Formula	Symmetry	Method	Result
(130)-oriented VCu$_{3}$O$_{6}$ surface	Cmc2$_{1}$	band alignment (HSE06, as a correction to r2SCAN)	barrier for electrons from InP by HSE06 -2.00 eV; barrier for holes from InP by HSE06 2.85 eV; limiting barrier from InP by HSE06 at the most stable face -2.00 eV
CaMnTi$_{8}$P$_{12}$O$_{48}$	R-3	HSE06	calculated band gap 4.14 eV
cubic GaN(110) on a cubic CdTe(110) substrate	-	r2SCAN+rVV10	work of separation 0.894 J/m²; shortest distance across 2.26 Å; interface dipole 0.173 eV
PdCs$_{2}$H$_{2}$	Pnnm	HISS	calculated widest gap near the Fermi level 2.723 eV; calculated gap between filled and empty levels 2.723 eV